formula	space group	functional	remark	directionally averaged hole effective mass (harmonic mean) [m₀]
HfMgN<sub>2</sub>	P3m1	DFT (PBEsol)	doubtful	0.502